| compound | space group | theory | remark | result |
|---|---|---|---|---|
| BaAl2(CO3)2(OH)4·3H2O | P-1 | r2SCAN+rVV10 | - | unit cell volume (56 atoms) 491.1 Å³ |
| MgZn3S4 | P-43m | PET-OMat-S (machine-learned potential) | - | cell volume (8 atoms) 167.3 Å³ |
| indium aluminum nitride In3AlN4 | Pc | LDA | - | conventional cell volume 221.3 Å³; number of formula units Z 2 |
| zirconium zinc cadmium carbide Zr4ZnCdC | P-1 | r²SCAN | - | unit cell volume 267.5 Å³; number of formula units Z 2 |
| Ru2PtNiAl4 intermetallic | Pmm2 | r²SCAN | - | cell volume V (8 atoms) 105.1 Å³ |
| NaO | P42/mmc | r²SCAN | - | cell volume (4 atoms) 63.75 Å³ |
| magnesium oxide MgO | - | r²SCAN | - | unit cell volume (Z = 4) 74.32 Å³; volume per atom 9.290 Å³ |
| calcium gold silicide CaAu3Si | P4/nmm | r²SCAN | - | unit cell volume (10 atoms) 203.8 Å³ |
| KAlH4 | P4/nbm | HSE06 | - | unit-cell volume 188.8 Å³; number of atoms in the cell 12 |
| scandium vanadium oxide ScV3O9 | P21/m | HSE06 | - | volume of the conventional unit cell 299.0 Å³; number of formula units Z 2; volume per atom 11.50 Å³ |
| PbTeO4 | C2/c | HSE06 | - | unit cell volume 324.5 Å³; number of formula units Z 4 |
| ordered NbAs0.25P0.75 | Cm | GGA-PBE | - | unit cell volume (16 atoms) 262.2 Å³ |
| full-Heusler Co2ScSn | - | OFR2 | - | cell volume 230.7 Å³; number of formula units Z 4; volume per atom 14.42 Å³ |
| ZrVSi | P4/nmm | r²SCAN | - | unit cell volume 97.86 Å³; number of formula units Z 2; volume per atom 16.31 Å³ |
| niobium arsenide NbAs | P63mc | GGA-PBE | - | volume of the conventional unit cell (Z = 2) 83.61 Å³ |
| titanium vanadium tungsten nitride Ti2VWN2 | P4mm | PET-MAD-S 1.6 (machine-learned potential) | - | unit cell volume (Z = 1) 70.98 Å³ |
| AsB4BiP2 | Pmm2 | r²SCAN | - | cell volume 112.2 Å³; number of atoms in the cell 8 |
| MnAu intermetallic | P4/mmm | GGA-PBE | - | unit-cell volume 32.86 Å³; number of formula units Z 1 |
| barium silver germanide Ba2AgGe | Pmmn | GGA-PBE | - | unit cell volume 282.9 Å³; number of atoms in the cell 8; volume per atom 35.36 Å³ |
| tungsten manganese cobalt germanide WMn2Co4Ge | I41/amd | r²SCAN | - | unit-cell volume 391.4 Å³; number of atoms in the cell 32 |
| TiNbAl intermetallic | P63/mmc | SCAN+rVV10 | - | unit cell volume 99.35 Å³; number of formula units Z 2 |
| Ca2(OH)4·3H2O | C2 | r²SCAN | - | conventional cell volume (38 atoms) 349.2 Å³ |
| AgInTe4 | P-1 | HSE06 | doubtful | unit cell volume 192.0 Å³; number of atoms in the cell 6; volume per atom 32.00 Å³ |
| sodium nickel tin oxide Na6Ni3Sn7O20 | P-1 | r2SCANh | - | unit-cell volume (36 atoms) 458.6 Å³; volume per atom 12.74 Å³ |
| Lu3RhAl5 | P-62m | r²SCAN | - | volume of the unit cell 173.6 Å³; number of atoms in the cell 9; volume per atom 19.29 Å³ |
| LuMgNO | P4/mmm | PET-OMat-S (machine-learned potential) | - | cell volume 48.13 Å³; number of formula units Z 1 |
| cadmium tin telluride Cd14SnTe16 | I-42m | r2SCAN+rVV10 | - | cell volume 2180 Å³; number of atoms in the cell 62; volume per atom 35.16 Å³ |
| AlGeN3Zn | P21 | r²SCAN | - | cell volume V (72 atoms) 794.2 Å³ |
| barium aluminum carbide BaAlC3 | P6/mmm | r2SCAN+rVV10 | - | unit cell volume (Z = 2) 171.2 Å³ |
| gallium sulfide Ga2S3 | Cm | GGA-PBEsol | - | conventional cell volume 467.7 Å³; number of formula units Z 4 |
| vanadium tantalum carbide VTaC2 | R-3m | GGA-PBE | - | unit cell volume (hexagonal axes, 24 atoms) 245.0 Å³ |
| Cd4SnSiO8 | P2/m | HSE06 | - | unit-cell volume 164.9 Å³; number of formula units Z 1 |